DFT results

At the r2SCAN+SOC level, RuMn [P4/mmm] shows a magnetic moment of 0.01 μB/formula unit.
At the r²SCAN level, MgTlLiTe2 [I-4m2] shows a total magnetic moment per formula unit of 0.00 μB.
According to GGA-PBE, barium monosilicide [Pnma] has a total spin moment per formula unit of 0.00 μB.
According to r²SCAN, Tl2Cu2SiTe4 [Ibam] has a net magnetisation of 0.00 μB per formula unit.
At the r2SCAN+rVV10 level, Hg3Te2S [Imm2] shows a total magnetic moment of 0.00 μB/formula unit.
At the r2SCAN+U level, CeLiRb2I6 [Fm-3m] shows a magnetic moment of 1.0 μB per formula unit.
According to r²SCAN, beryllium aluminate [Pmma] has a total spin moment per formula unit of 0.00 μB.
At the r2SCAN+U level, MoUCa2O6 [P21/c] shows a total magnetic moment per formula unit of 4.0 μB.
At the r²SCAN level, BaNa2As2 [I4/mmm] shows a M_tot per f.u. of 0.00 μB.
According to r2SCAN+rVV10, KIrPtSb2 [I-4m2] has a net magnetic moment of 0.00 μB per formula unit.
At the r²SCAN level, AlIr7 [Fm-3m] shows a total spin moment of 0.00 μB per formula unit.
At the r2SCAN+rVV10 level, VSI [C2/m] (remark: the magnetic order is undecided) shows a total magnetic moment of 2.00 μB/formula unit.
At the r²SCAN level, Ti2CeO6 [C2/c] shows a magnetic moment of 0.00 μB per formula unit.
According to r²SCAN, In2ZnGeN4 [P-4] has a net magnetic moment of 0.00 μB per formula unit.
According to LDA, HgPtK2 [Fm-3m] has a net magnetisation of 0.00 μB per formula unit.
At the GGA-PBE level, Sc3GeB [Pm-3m] shows a total spin moment of 0.00 μB per formula unit.
According to HSEsol, manganocolumbite (manganese niobate) (remark: in its own antiferromagnetic order) has a net moment of 0.00 μB/formula unit.
According to r²SCAN, Al2Sc3B2 [Cmmm] has a magnetic moment per formula unit of 0.00 μB.
At the r²SCAN level, cubic perovskite NiAgF3 shows a net magnetisation of 0.00 μB per formula unit.
According to r2SCAN+rVV10, TaW [Cmmm] has a net magnetic moment of 0.00 μB per formula unit.
At the r²SCAN level, TlInSe2 [R-3m] shows a magnetic moment of 0.00 μB/formula unit.
At the r2SCAN+U level, copper metavanadate [P-1] (remark: the magnetic order is undecided) shows a total magnetic moment of 1.00 μB per formula unit.
According to r²SCAN, rubidium perchlorate [Cmcm] has a net magnetisation of 0.00 μB per formula unit.
According to GGA-PBE, Lu5Co19B6 [P6/mmm] (remark: another spin order may be lower) has a magnetic moment of 14.88 μB per formula unit.